Calculated properties

r²SCAN run on tetragonal AlNbNi6 (P4/mmm, no. 123) finished: real part of the dielectric function at 633 nm = -9.2, imaginary part of the dielectric constant at a wavelength of 633 nm = 36
r²SCAN run on tetragonal Ge2Ni2PdPt (P4mm, no. 99) finished: real part of the dielectric function at 633 nm = 0.14, imaginary part of the dielectric constant at a wavelength of 633 nm = 19
r²SCAN run on NiAu6Zn5 (Immm) finished: real part of the dielectric function at 633 nm = -19, imaginary part of the dielectric constant at a wavelength of 633 nm = 14
r²SCAN run on tetragonal Nb4Ta5W (P4/mmm, no. 123) finished: real part of the dielectric function at 633 nm = -2.5, imaginary part of the dielectric constant at a wavelength of 633 nm = 13
r²SCAN run on tetragonal Al5CaSc4 (P4/mmm, no. 123) finished: real part of the dielectric function at 633 nm = -1.6, imaginary part of the dielectric constant at a wavelength of 633 nm = 26
r²SCAN run on orthorhombic FePt2 (Cmcm, no. 63) finished: real part of the dielectric function at 633 nm = -5.1, imaginary part of the dielectric constant at a wavelength of 633 nm = 33
r²SCAN run on hexagonal NiPY (P63/mmc, no. 194) finished: real part of the dielectric function at 633 nm = -1.2, imaginary part of the dielectric constant at a wavelength of 633 nm = 12
r²SCAN run on tetragonal BaHgIn3 (I4mm, no. 107) finished: real part of the dielectric function at 633 nm = -3.3, imaginary part of the dielectric constant at a wavelength of 633 nm = 20
r²SCAN run on monoclinic Al7Ti2Zn2 (C2/m, no. 12) finished: real part of the dielectric function at 633 nm = 0.52, imaginary part of the dielectric constant at a wavelength of 633 nm = 26
r²SCAN run on cubic AgCa2Rh (Fm-3m, no. 225) finished: real part of the dielectric function at 633 nm = -9.0, imaginary part of the dielectric constant at a wavelength of 633 nm = 14
r²SCAN run on TaPdP2 (Pnma) finished: real part of the dielectric function at 633 nm = 1.2, imaginary part of the dielectric constant at a wavelength of 633 nm = 21
r²SCAN run on orthorhombic Ge2ScZr (Amm2, no. 38) finished: real part of the dielectric function at 633 nm = 6.4, imaginary part of the dielectric constant at a wavelength of 633 nm = 18